Computed values

With r²SCAN, we obtain for Cl in an interstitial position (Cl(i)) in CaGd4O7 (P-1, no. 2) (remark: with the framework broken) a binding energy of an extra chlorine atom to the host lattice of -1.44 eV.

Calculations on Cl in an interstitial position (Cl(i)) in Hf3C2O (C2/m, no. 12) with r²SCAN (remark: with one O atom pushed out of its site, with the framework broken) yield a binding energy of an extra chlorine atom to the host lattice of -1.63 eV.